L12 FePd3 [Pm-3m]
functional: PBEsol
magnetic moment per formula unit: 4.33 μB

Ba₂SnRuO₆ [Fm3̄m, cubic]
functional: PBE
remark: other calculations of this phase find no net moment
magnetic moment: 2.18 μB/formula unit

ScCr₂Ga₄ [I4/mmm, tetragonal]
functional: PBEsol+SOC
total magnetic moment: 0.48 μB per formula unit

Ba2BN2Cl [R-3m]
functional: r2SCAN+rVV10
total magnetic moment: 0.00 μB/formula unit

CaSc2ThO6 [Pmc21]
functional: r²SCAN
magnetic moment: 0.00 μB/formula unit

HfPd₅Ge [P4/mmm, tetragonal]
functional: r²SCAN
net magnetic moment: 0.00 μB/formula unit

BaNiSn₃ [Pm3̄m, cubic]
functional: r2SCAN+rVV10
total magnetic moment: 0.00 μB per formula unit

Fe2Co4AgSi [R-3m]
functional: PBE
remark: another spin order may be lower
net magnetic moment: 9.87 μB/formula unit

Pd₂NiF₈ [C2/m, monoclinic]
functional: HSE06
remark: not the ground state; doubtful
total spin moment: 2.29 μB/formula unit

MnIrB₄ [Pmm2, orthorhombic]
functional: r2SCAN+rVV10
net moment per formula unit: 0.00 μB

Mo₂S₅ [C2/m, monoclinic]
functional: r2SCAN+rVV10
net moment per formula unit: 0.00 μB

Zn₂V₃MnO₈ [R3̄m, rhombohedral]
functional: PBEsol
remark: another spin order may be lower
magnetic moment: 9.66 μB/formula unit

RhCo2Ni8 [C2/m]
functional: MS-B86bl
total magnetic moment: 10.00 μB per formula unit

Lu₂CCl₂ [P3m1, trigonal]
functional: r2SCAN+rVV10
magnetic moment: 0.00 μB/formula unit

CaV₃O₆ [R3m, rhombohedral]
functional: PBE+U
remark: another spin order may be lower
total spin moment: 5.0 μB/formula unit

NpPd2Si2 [I4/mmm]
functional: r²SCAN
total spin moment: 0.00 μB/formula unit

Na₂AgZnF₆ [P2₁/c, monoclinic]
functional: r²SCAN
net magnetic moment: 0.00 μB per formula unit

VSn₃S₄Te₄ [P3m1, trigonal]
functional: rMS-RPBEl
remark: another spin order may be lower
magnetic moment per formula unit: 1.24 μB

CaMn₂PAs [I4mm, tetragonal]
functional: TPSS
remark: another spin order may be lower
net moment per formula unit: 3.30 μB

KMoF₄ [P2₁/c, monoclinic]
functional: r²SCAN
magnetic moment: 0.00 μB per formula unit

ZnI₂ [C222, orthorhombic]
functional: r2SCAN+rVV10
total magnetic moment: 0.00 μB/formula unit

PdCuC [P63/mmc]
functional: r²SCAN
net magnetic moment: 0.00 μB/formula unit

HfTi3O8 [P-1]
functional: r2SCAN+rVV10
total magnetic moment: 0.00 μB/formula unit

CrTa3Se6 [P6322]
functional: r²SCAN
total magnetic moment per formula unit: 3.08 μB

KIO₃ [Pna2₁, orthorhombic]
functional: r2SCAN+rVV10
net magnetic moment: 0.00 μB per formula unit

Sr₃PtTe₄ [P4/nmm, tetragonal]
functional: r²SCAN
net moment per formula unit: 0.00 μB

AgAlB₄S₈ [C2, monoclinic]
functional: r²SCAN
magnetic moment: 0.00 μB/formula unit

CaTiF₄ [I4₁/amd, tetragonal]
functional: r2SCAN+U
total spin moment: 2.00 μB/formula unit

Ca₄HgSe₅ [R3m, rhombohedral]
functional: r2SCAN+rVV10
net moment per formula unit: 0.00 μB

Sr₅Ag₂Bi₅ [C2/m, monoclinic]
functional: r2SCAN+rVV10
net moment per formula unit: 0.00 μB

Ga₂Hf₅N₃ [R3̄m, rhombohedral]
functional: r²SCAN
total spin moment: 0.00 μB/formula unit

YbCo₇F₁₆ [C2, monoclinic]
functional: r2SCAN+U
remark: the magnetic order is undecided
total spin moment per formula unit: 3.00 μB